First-principles data

We ran r2SCAN on the (103) facet of LiUN$_2$ (space group I4$_1$/amd, tetragonal) (outermost layer Li, subsurface a half layer of N and N, from the bulk band edges) and found that its E$_{vac}$ − E$_{VBM}$ is 2.79 eV.